[PET-OMat-S (machine-learned potential)] hexagonal HfTa₂V₃N₆ (P6̄m2): unit cell volume (Z = 1) = 118.7 Å³, volume per atom = 9.890 Å³
[r²SCAN] Y2Rh2PbSi (Imma): unit cell volume (24 atoms) = 506.6 Å³, volume per atom = 21.11 Å³
[MACE-MPA-0+D3(BJ) (machine-learned potential)] Li4OI2 (I4/mmm): unit cell volume (14 atoms) = 251.3 Å³
[PBE] orthorhombic SrHfO₃ (Cmcm): unit cell volume = 556.0 Å³, number of formula units Z = 8
[r²SCAN] rhombohedral BiRuF₆ (R3̄): unit cell volume (hexagonal axes, 24 atoms) = 356.7 Å³, volume per atom = 14.86 Å³
[r²SCAN] Ni3AsS (Pmc21): unit cell volume (10 atoms) = 137.7 Å³
[HSE06] triclinic Cu₃AgGe₂S₆ (P1): unit cell volume (Z = 1) = 233.8 Å³, volume per atom = 19.49 Å³
[r²SCAN] Tl7Se2Br3 (P21/m): unit cell volume (24 atoms) = 844.3 Å³, volume per atom = 35.18 Å³
[r²SCAN] monoclinic ZrVMo₂ (P2/m): unit cell volume = 65.60 Å³, number of formula units Z = 1
[r2SCAN+rVV10] orthorhombic KTlS₃ (Cmc2₁): unit cell volume (20 atoms) = 525.8 Å³
[HSE06] orthorhombic Ni₂Pd₇ (Fmmm): unit cell volume = 517.4 Å³, number of atoms in the cell = 36, volume per atom = 14.37 Å³
[r²SCAN] monoclinic Rb₂LaYO₄ (P2/m): unit cell volume (Z = 1) = 147.3 Å³
[r²SCAN] TiPt3Cu2 (Cmmm): unit cell volume = 167.6 Å³, number of formula units Z = 2
[r²SCAN] orthorhombic Au₅As₃ (Amm2): unit cell volume (32 atoms) = 624.6 Å³
[r²SCAN] Ca3Au9Si2 (Pnnm): unit cell volume (28 atoms) = 557.2 Å³
[PBEsol] GaAlBi2 (R3m): unit cell volume (hexagonal axes) = 382.8 Å³, number of formula units Z = 3
[r²SCAN] monoclinic La₈Zn₇GeC₈ (Cm): unit cell volume (48 atoms) = 971.5 Å³
[r2SCAN+U] trigonal Na₂V(PO₄)₂ (P3̄): unit cell volume = 165.4 Å³, number of formula units Z = 1
[vdW-DF3-opt1] cubic Ba₆ZrS₈ (Fm3̄m): unit cell volume (60 atoms) = 1929 Å³, volume per atom = 32.14 Å³
[PBEsol] trigonal BaRhSO₆ (P312): unit cell volume (Z = 1) = 118.7 Å³
[LDA] hexagonal Hf₃Ti₂Ga₃ (P6₃/mcm): unit cell volume (16 atoms) = 273.6 Å³
[HSE06] cubic RbCs₂As (Fm3̄m): unit cell volume = 685.8 Å³, number of atoms in the cell = 16
[PET-OMAD-S (machine-learned potential)] orthorhombic SnSi₄C₅ (Imm2): unit cell volume = 226.0 Å³, number of formula units Z = 2
[PET-MAD-S 1.6 (machine-learned potential)] orthorhombic Hf₄RhCu (Cmmm): unit cell volume (12 atoms) = 222.4 Å³
[r²SCAN] RhAuSn2 (P-3m1): unit cell volume = 82.59 Å³, number of formula units Z = 1, volume per atom = 20.65 Å³
[LDA] hexagonal Li₅Pt (P6̄2m): unit cell volume = 86.08 Å³, number of formula units Z = 1
[PET-MAD-S 1.6 (machine-learned potential)] tetragonal MgY₃Ir₂ (P4/mmm): unit cell volume = 135.8 Å³, number of atoms in the cell = 6
[r²SCAN] cubic ordered Cd₀.₂₅Zn₀.₇₅Se (P4̄3m): unit cell volume = 193.4 Å³, number of atoms in the cell = 8, volume per atom = 24.18 Å³
[PBEsol] LaPtPO (P4/nmm): unit cell volume = 140.0 Å³, number of formula units Z = 2
[r²SCAN] orthorhombic ScCoAl (Cmcm): unit cell volume (Z = 8) = 373.0 Å³
[r²SCAN] tetragonal ScPd₆Zn (P4/mmm): unit cell volume = 121.0 Å³, number of formula units Z = 1
[PBE] rhombohedral BaAu₄Bi₂ (R3̄m): unit cell volume (hexagonal axes, Z = 3) = 589.7 Å³